- Ra2GaNbO6 (Fm-3m): r²SCAN cell volume V 546.8 Å³, number of formula units Z 4
- InAuO (Cmme): GGA-PBE cell volume V (12 atoms) 260.6 Å³
- silver gallium sulfide (AgGaS2) (P3m1): PET-OMat-S (machine-learned potential) cell volume V 77.82 Å³, number of formula units Z 1
- GdCo4P4 (P4/mmm): r²SCAN cell volume V (Z = 1) 132.9 Å³
- ZrTiCr2SnGe (Pmc21): r²SCAN cell volume V 215.3 Å³, number of formula units Z 2
- MgB2GeO6 (R-3): PET-MAD-S 1.6 (machine-learned potential) cell volume V (hexagonal axes) 261.4 Å³, number of formula units Z 3
- WRh2Al (P4/mmm): MS-PBEl cell volume V 55.51 Å³, number of formula units Z 1
- B2 WMo (Pm-3m): r²SCAN cell volume V 31.68 Å³, number of formula units Z 1
- Cs2CdGeI6 (Pm): r²SCAN cell volume V (10 atoms) 431.5 Å³, volume per atom 43.15 Å³
- Mg3Te2S (Cc): MACE-MPA-0 (machine-learned potential) cell volume V (24 atoms) 727.7 Å³
- AlB3N4 (P-43m): GGA-PBE cell volume V 56.61 Å³, number of atoms in the cell 8, volume per atom 7.076 Å³
- CaLaRh2 (Fm-3m): SevenNet-0 (machine-learned potential) cell volume V (Z = 4) 348.1 Å³, volume per atom 21.76 Å³
- NaCeS2 (R-3m): PET-OMat-S (machine-learned potential) cell volume V (hexagonal axes, Z = 3) 299.9 Å³
- potassium aluminate (KAlO2) (Pna21): GGA-PBE cell volume V 241.1 Å³, number of formula units Z 4
- SnGe2As3 (C2/m): r2SCAN+rVV10 cell volume V 603.1 Å³, number of formula units Z 4
- BaC2N2Se2 (C2/c): r²SCAN cell volume V 659.2 Å³, number of atoms in the cell 28
- Zr2SeS3 (Imm2): r2SCAN+rVV10 cell volume V 576.7 Å³, number of formula units Z 4, volume per atom 24.03 Å³
- HgZn7Te8O32 (C2): r2SCANh cell volume V 1091 Å³, number of formula units Z 2
- Sr2Au3Al4Sb (P-4m2): r²SCAN cell volume V (Z = 1) 221.4 Å³, volume per atom 22.14 Å³
- TaW3 (P2/m): optB88-vdW cell volume V (Z = 1) 66.01 Å³
- crednerite CuMnO2: GGA-PBEsol (remark: not the ground state) cell volume V 90.53 Å³, number of atoms in the cell 8
- Ba2NbSnO6 (Fm-3m): TPSS cell volume V 603.8 Å³, number of formula units Z 4
- AuAsS2 (Pm): HSE06+D3 cell volume V 99.27 Å³, number of formula units Z 1
- ordered MgS0.25Se0.25Te0.5 (P3m1): GGA-PBE cell volume V 235.4 Å³, number of atoms in the cell 8